Q: What does r²SCAN give for RuIr₃ (#139)?
A: The ΔEf is 0.0 eV/atom.

Q: What does PBE+U give for CdI2-type CoBr₂?
A: The ΔEf is -0.6 eV/atom.
Experimentally, it has a formation enthalpy of -220.9 kJ/mol, or -0.7632 eV/atom (C6, 298 K).

Task: estimate the r²SCAN result for BaMg2Zn (Cmcm).
Answer: ΔEf -0.1 eV/atom

Q: What does r²SCAN give for PbBi₂F₈ (#12)?
A: The ΔEf is -2.6 eV/atom.

Q: What does r²SCAN give for TaNi₃Si₅ (#44)?
A: The ΔEf is -0.3 eV/atom.

Task: estimate the r²SCAN result for La5Mg8Ge8 (C2/m).
Answer: ΔEf -0.7 eV/atom

Task: estimate the r²SCAN+rVV10 result for Se2O3F2 (P-1).
Answer: ΔEf -1.1 eV/atom

Task: estimate the r²SCAN result for Fe₅Co₆Ga (#71).
Answer: ΔEf -0.2 eV/atom

Task: estimate the SCAN+rVV10 result for Ru₃Al₂Si (#65).
Answer: ΔEf -0.9 eV/atom

Q: What does r²SCAN+U give for Li₃W₄O₄(PO₄)₅ (#9)?
A: The ΔEf is -2.4 eV/atom.

Task: estimate the GGA-PBEsol result for MgV2O4 (Cmcm) (remark: not the ground state).
Answer: ΔEf -2.4 eV/atom

Q: What does r²SCAN+rVV10 give for EuBi3O4Cl4 (Pmm2)?
A: The ΔEf is -1.9 eV/atom.